Calculated properties

rhombohedral Y8C3N [R-3m] | HSE06 | elastic stiffness coefficient c33: 138.1 GPa | elastic stiffness coefficient c44: 24.19 GPa | νH: 0.254